* GaInSe3TeZn (P1): r2SCAN+rVV10 m*_DOS (electrons) 0.17 m_0, 300 K effective density of conduction-band states N_C 1.7e+18 per cm³, energy offset of the second conduction band from the first 1.13 eV, effective hole mass 0.57 m_0, effective hole mass for density of states calculations 1.0 m_0, effective density of states at the valence band edge at room temperature 2.7e+19 per cm³
* barium gold oxide (Ba2AuO3) (Cmcm): r2SCAN shifted to the HSE06 gap direct-transition absorption onset at α = 1 × 10⁴ cm⁻¹ 3.64 eV, theoretical onset energy in excess of the band gap E_g 0.29 eV, direct-transition absorption onset at α = 10 × 10⁴ cm⁻¹ 3.86 eV, linear absorption coefficient (direct transitions, 589 nm) 0.00 per μm, ideal PCE at 0.5 μm absorber thickness (direct transitions only) 0.8 %
* LaPd4Cu intermetallic (Cmmm): LDA (remark: doubtful: it includes the strain energy of another functional's geometry) ΔE_f -0.5 eV/atom
* lithium chromium selenide (LiCrSe2) (R-3m), (11-20) surface, 14.6 Å thick film: HSE06 surface electron affinity (EA) 4.6 eV